Computed values

TaPt2 in No. 63 | r²SCAN | cell volume (48 atoms) 760.8 Å³
Hf2Nb2Cu in No. 139 | OFR2 | cell volume (Z = 2) 178.6 Å³ | volume per atom 17.86 Å³
KMn2AuP2 in No. 107 | r²SCAN+rVV10 | cell volume 259.1 Å³ | number of atoms in the cell 12 | volume per atom 21.59 Å³
W3S2Se2Te2 in No. 156 | vdW-DF-cx | cell volume (9 atoms) 194.5 Å³
laurite (RuS2) | AM05 | cell volume 174.9 Å³ | number of formula units Z 4
NaCl-type CaTe | revPBE+D3 | cell volume 245.9 Å³ | number of formula units Z 4 | volume per atom 30.74 Å³
YPd2Sb in No. 194 | PBEsol | cell volume (Z = 2) 157.1 Å³
RuPd2NiGe2 in No. 115 | r²SCAN+rVV10 | cell volume 85.37 Å³ | number of atoms in the cell 6 | volume per atom 14.23 Å³
InAlSbAs in Pmm2 | r²SCAN | cell volume 344.5 Å³ | number of atoms in the cell 12
Cs2SrF4 in No. 139 | r²SCAN+D4 | cell volume 332.8 Å³ | number of atoms in the cell 14
Cd12Ge17B8O58 in No. 81 | r²SCAN | cell volume 1058 Å³ | number of formula units Z 1
PtSnS4 in C2/m | HSE06+D3(BJ) | cell volume (12 atoms) 236.9 Å³ | volume per atom 19.74 Å³
InGaAsP in P1 | PBE | cell volume 399.6 Å³ | number of formula units Z 4
V5Mo in No. 123 | PBEsol | cell volume 79.85 Å³ | number of formula units Z 1
Pb4CGe3 in No. 156 | SevenNet-l3i5 (machine-learned potential) (remark: doubtful: it relaxed to a cell whose proportions differ from the given one's by over 8%) | cell volume (8 atoms) 229.7 Å³
CaZn2Ge2 in No. 139 | r²SCAN+rVV10 | cell volume (10 atoms) 189.2 Å³
RhPtAl2 in I4/mmm | PBEsol | cell volume (8 atoms) 109.6 Å³
AgGaSe2 in Fdd2 | PBEsol | cell volume 777.6 Å³ | number of formula units Z 8 | volume per atom 24.30 Å³
Th6Mn23-type Hf6Co23 | r²SCAN+rVV10 | cell volume 1471 Å³ | number of atoms in the cell 116
K6Li4Ba5Mg5H30 in No. 1 | r²SCAN | cell volume 694.0 Å³ | number of formula units Z 1
Ce2NiAs2 in No. 194 | r²SCAN | cell volume (Z = 2) 228.7 Å³ | volume per atom 22.87 Å³
CsRb2InCl6 in No. 146 | B3PW91 | cell volume (hexagonal axes, Z = 3) 1132 Å³
InGaYP3 in P63mc | r²SCAN+rVV10 | cell volume (Z = 2) 305.5 Å³
VAu5BeSb3 in No. 12 | r²SCAN+rVV10 | cell volume 3136 Å³ | number of formula units Z 16